Computed values

Within BLYP, LiScRhSb (space group F4̄3m) is found to have a cell volume (Z = 4) of 281.4 Å³.